DFT results

According to PBEsol+DMFT at 300 K, layered perovskite distrontium ruthenate (I4/mmm, No. 139) (double counting: following, bands: pbesol, kelvin: 300) has a magnetic-ion character at the poorer band edge in DMFT, set to 0 if gapless or if a wide band determines the gap of 0.00 %.